1. NiRhGa (C2/m): r2SCAN unit cell volume 152.0 Å³, number of atoms in the cell 12, volume per atom 12.67 Å³
2. monoclinic HgZn3S2Se2 (Pm, #6): Stillinger-Weber (force field) unit cell volume 180.9 Å³, number of formula units Z 1
3. hcp palladium (P63/mmc, #194): EAM (force field) unit cell volume 29.65 Å³, number of atoms in the cell 2
4. CsK3Ag4O4 (Imm2): LDA unit cell volume 522.6 Å³, number of formula units Z 2, volume per atom 21.77 Å³
5. orthorhombic manganese(II) selenate (MnSeO4) (Cmcm, #63): rev-vdW-DF2 unit cell volume (24 atoms) 314.2 Å³
6. Zn3InAlO6 (R3m): MACE-MPA-0+D3(BJ) (machine-learned potential) unit cell volume (hexagonal axes) 400.6 Å³, number of formula units Z 3
7. tetragonal Ba2BC2 (I4/mmm, #139): PBE unit cell volume (10 atoms) 213.2 Å³
8. cubic scandium(III) nitride: PBE unit cell volume (Z = 4) 91.81 Å³
9. monoclinic IrCo7Ni2 (C2/m, #12): PBEsol unit cell volume (20 atoms) 217.3 Å³
10. monoclinic Th(NH2)N (P21, #4): r2SCAN+rVV10 unit cell volume 110.6 Å³, number of formula units Z 2
11. trigonal VHfWC3 (P-3m1, #164): PBEsol unit cell volume 124.0 Å³, number of formula units Z 2, volume per atom 10.33 Å³
12. orthorhombic MgGe2F6 (Pmn21, #31): r2SCAN+rVV10 unit cell volume 253.4 Å³, number of formula units Z 2, volume per atom 14.08 Å³
13. trigonal YAgTe2 (P3m1, #156): HSE06 unit cell volume (Z = 1) 128.1 Å³
14. monoclinic Sr2PdTiO6 (C2/m, #12): r2SCAN unit cell volume 239.6 Å³, number of atoms in the cell 20, volume per atom 11.98 Å³
15. trigonal PdAg4AlO2 (P-3m1, #164): r2SCAN unit cell volume 110.3 Å³, number of atoms in the cell 8
16. Al3PAs2 (C2221): PBE unit cell volume 543.6 Å³, number of formula units Z 4